Task: estimate the r2SCAN+rVV10 result for Fd-3m TiW(111) [bcc (111)] on P63/mcm Nb5N6(0001).
Answer: work of separation 4.81 J/m², shortest distance across 2.03 Å and contact potential -0.170 eV

Task: estimate the r2SCAN+rVV10 result for the (010) Pb₂SSe surface (Fmmm, no. 69) (t_film = 15.0 Å) (remark: doubtful: it includes the strain energy of another functional's geometry).
Answer: surface energy 0.4 J/m2